Computed values

1. amorphous W63Mo37: r²SCAN (remark: a learned potential made the glass; some cells are partly ordered) harmonic c_V at 100 K 0.114 kJ/(kg K), harmonic c_V at 150 K 0.138 kJ/(kg K), harmonic c_V at 200 K 0.149 kJ/(kg K), harmonic c_V at 250 K 0.154 kJ/(kg K), harmonic c_V at room temperature 0.157 kJ/(kg K), harmonic c_V at 400 K 0.160 kJ/(kg K)
2. orthorhombic Sr4Zr4O11 (Amm2, no. 38): r²SCAN calculated smallest direct gap 0.637 eV